{"compound": "calcium manganese oxide (CaMnO2)", "space_group": "P4/mmm", "method": "r2SCAN+U", "E_above_hull [meV atom⁻¹]": 42, "crystallographic density D_x [g/cm³]": 4.27}
{"compound": "yttrium gold antimonide (Y3Au3Sb4)", "space_group": "I-43d", "method": "DFT (r2SCAN)", "remark": "signs depend on the cell's orientation", "second-harmonic generation coefficient d14 [pm/V]": 146}